Calculated properties

According to G0W0 from r2SCAN, Pt5GaP (P4/mmm) has a lifetime of electrons at 2 eV by G0W0 of 12.9 fs, an inelastic mean free path of electrons at 2 eV by G0W0 of 9.5 nm, an inelastic mean free path of electrons at 5 eV by G0W0 of 2.1 nm, a lifetime of holes at 2 eV by G0W0 of 11.0 fs and an inelastic mean free path of holes at 2 eV by G0W0 of 2.92 nm.
At the DFT (r2SCAN) level, Nb2CuGa (P4/mmm) shows a unscreened plasma energy of free electrons of 5.48 eV, a least unscreened plasma energy over polarisations of 3.82 eV, a lowest plasmon of 17.93 eV, a sunlight absorbed by an opaque piece of 40 %, a daylight through a 10 nm film of 23 % and a width of hyperbolic range of 0.00 eV.
According to DFT (r2SCAN), the (100) face of Heusler Ni2TaAl (a half layer of Ni termination above TaAl) has an outer atoms move out from slab middle (Ni) of -0.22 Å.
At the DFT (r2SCAN) level, V_Ca (q = 0) in CaNi2Ga2 (I4/mmm) (25-site supercell) shows a mean outward shift of the defect site's first shell of neighbours of -0.028 Å and a largest shift of a host atom of 0.100 Å.
According to DFT (r2SCAN), V_Al (q = 0) in Ba2Pd2Al3 (C2/m) (4i, frac. coords. 0.16 0 0.43, μ_Al at the Al-rich limit) has a formation energy of 1.70 eV.
At the DFT (LDA) level, Ta2CN (P3m1) (-2% biaxial strain in the (0001) plane) shows a density of states within about 0.2 eV of the Fermi level of 0.576 states/eV per atom and a mean Fermi velocity of 3.676 10⁵ m/s.
At the HSE06 + SOC level, In2SnTe4 (I-4) shows a undoped carriers of each sign (600 K) of 9e+16 per cm³ and a undoped carriers of each sign (900 K) of 1.5e+18 per cm³.
At the r2SCAN+rVV10 level, C14H15F6IrO (P-1) shows a mean Bader basin volume (Ir) of 21.6 Å³, a mean Bader basin volume (H) of 6.6 Å³, a mean Bader basin volume (C) of 8.6 Å³, a mean Bader basin volume (O) of 19.8 Å³ and a mean Bader basin volume (F) of 14.9 Å³.
According to DFT (r2SCAN), Ca5Zn2Sb (I4/mcm) has a states at Fermi level with spin-orbit coupling of 0.65 per eV per atom.
At the rVV10 level, Zr2I5Cl (Amm2) shows a shear modulus (Hill average) of 9.16 GPa, a Young's modulus (Hill average) of 22.97 GPa and a Poisson's ratio (Hill average) of 0.254.
According to r2SCAN+rVV10, C13H10FNO4S (Pc) has a volume of 9.8 Å³/atom.
According to DFT (r2SCAN), MgCdS2 (P3m1) has a calculated least direct gap of 2.49 eV.